Formula, Symmetry, Case, Theory, ρλ figure of merit for c-axis transport [10⁻¹⁶ Ω m²]
La2 Mg1 N2, No. 139, -, r2SCAN, 13.99
Cu2 Ga2 Mg1 Sr1, No. 164, -, r2SCAN, 83.60
C2 Hf2 Ta1, No. 166, lattice parameters set to Hf2ZrC2 values, PBEsol, 14.99
Ag2 Sr1 Y1, No. 123, -, r2SCAN, 13.80